Computed values

- SnGaON (No. 29): r²SCAN+rVV10 ratio of bulk to shear moduli (K/G) 1.57, longitudinal sound velocity 3.79 km s⁻¹, transverse speed of sound 2.23 km s⁻¹, Debye sound velocity vD 2.47 km s⁻¹, θ_Debye 294 K, κph,min 0.73 W/m·K
- GaV₅Si₂ (No. 140): r2SCAN free-carrier plasma frequency 1.85 eV, rms Fermi velocity ⟨v_F²⟩^(1/2) 1.55 ×10⁵ m/s, ρλ 24.2 ×10⁻¹⁶ Ω m², minimum plasma frequency 1.71 eV, ωp,max 1.92 eV, ρ × λ (best axis) 23.6 ×10⁻¹⁶ Ω m²
- Pd9GaSn2 (I4mm): PBEsol N(E) within ~0.4 eV of EF 0.419 states/eV per atom
- Ni₃Na₂Se₄ (No. 69): MACE-MPA-0 (machine-learned potential) highest Γ-point phonon frequency of the simulation cell 290.5 cm^-1
- Cd₄MgSe₂Te₃ (No. 160), P = 2 GPa: PBEsol min. optical phonon freq. at Γ (imag. as negative) 18.73 cm^-1
- Gd (gadolinium) (No. 225): r2SCAN calculated bandgap energy 0.00 eV; vs measured: Gd (α, P63/mmc): band gap = 0 eV (a metal, no gap)
- KCa2PuO6 (R3): r2SCAN E_form -2.74 eV per atom
- F-43m SiGe(110) on I-42d ZnSnP2(110): r²SCAN+rVV10 with dielectric-dependent hybrid r²SCAN band edges (remark: not checked against measurements) valence band discontinuity ΔEv (positive if higher in SiGe) 0.58 eV
- Pd₆TaTe (No. 123): r2SCAN principal EFG component Vzz at the Ta site -0.58 ×10²¹ V/m², electric field gradient asymmetry η at the tantalum nucleus 0.00, Ta quadrupolar coupling constant CQ (absolute value) 44.2 MHz, frequency of the uppermost Ta NQR line 9.47 MHz, principal EFG component Vzz at the Te site -4.31 ×10²¹ V/m², electric field gradient asymmetry η at the tellurium nucleus 0.00
- Rb3Bi2ScS6 (C2/m): HSE06 calculated Eg (direct) 2.58 eV, calculated band gap including spin-orbit coupling 2.00 eV, calculated lowest direct energy gap with spin–orbit effects 2.02 eV
- MoTi (No. 74): r2SCAN real relative permittivity (n² − k²) at 633 nm 2.8, imaginary part of the dielectric function at 633 nm 29
- Ti2MoRu4Ag (P4/mmm): PBEsol E_form -0.18 eV per atom
- Cs2GeCl6 (Fm-3m), Cl vacancy: r²SCAN+rVV10 with HSE06 band edges emission FWHM at room temperature for hole capture in charge state 0 0.63 eV
- Pt₄Ir (No. 87): HSE06 volume per atom 14.9 Å³/atom
- ZrHfAsP (112̄0) (No. 187), 5.5 Å slab: r2SCAN N(E) within ~0.2 eV of EF 0.377 states/eV per atom
- melt-quenched amorphous W₅₈Ni₂₈N₁₄: r2SCAN (remark: a learned potential made the glass) mass density ρm 15.554 g/cm³, average atomic coordination 11.216, bond length (mean) 2.660 Å, ΔE_form 0.160 eV per atom
- InFe₈Hf₃ (No. 160): r2SCAN mean net atomic charge of Hf from Bader analysis 1.35 e, mean net atomic charge of Fe from Bader analysis -0.51 e, mean net atomic charge of In from Bader analysis -0.01 e
- LuF₃ (lutetium fluoride) (No. 194): r2SCAN volume per atom 11.1 Å³/atom
- Zn₂PdBaSi (No. 107), [110]–[001] shear strain: +4.5%: HSE06 min. optical phonon freq. at Γ (imag. as negative) 83.15 cm^-1
- SrSbAs (No. 35): HSE06 calculated band gap including spin-orbit coupling 0.00 eV
- ScYS₃ (No. 62): r2SCAN mass per unit volume 3.59 g/cm³, E_hull (compound itself excluded from the hull) 11 meV per atom, cohesion energy 5.70 eV per atom; vs measured: ScYS3 (orthorhombic, Pna21): density = 3.63 g/cm³ (single crystal, X-ray density)
- SnZnK₂SeTe₃ (No. 8): MACE-MPA-0 (machine-learned potential) min. optical phonon freq. at Γ (imag. as negative) 45.10 cm^-1
- BSi₂As (No. 122), under biaxial strain of +0.5% in the (100) plane: LDA volume per atom 15.9 Å³/atom
- Cu₄PdSr (No. 187): RPA@r²SCAN E_form -0.22 eV per atom
- MnScGe (No. 189): optB88-vdW N(E) within ~0.4 eV of EF 0.939 states/eV per atom, spin polarisation of the electronic states near the Fermi level -29.27 %, largest local spin magnetic moment μ_spin 2.728 Bohr magnetons
- CrF₅ (chromium pentafluoride) (No. 19): r²SCAN+U+rVV10 calculated Eg (direct) 1.14 eV
- CuDyO₂ (101̄0) (No. 194): r2SCAN (remark: 4f levels left out) surface IP 4.88 eV
- PtLa₂LiO₆ (No. 14): r2SCAN DOS at the Fermi level (SOC included) 0.32 per eV per atom, spin-orbit-corrected cohesive energy E_coh 5.63 eV per atom
- Re₄TiN₃ (No. 187): r2SCAN magnetization M 0.00 μB/atom
- K2CuVS4 (Fddd), As substituting for S, 1 in 16: MS-PBEl (remark: doubtful: it includes the strain energy of another functional's geometry) substitutional energy 2.12 eV
- Pd(NO3)2 (P21/c), N 1s core level: HSE06 binding energy relative to the valence band maximum 403.76 eV
- InP(111)B (F4̄3m) with a PbBr₂(001) (Pnma) overlayer: r²SCAN+rVV10 work of separation W_sep 0.443 J/m^2, minimum atom–atom distance between film and substrate 2.59 Å, interfacial dipole -0.573 eV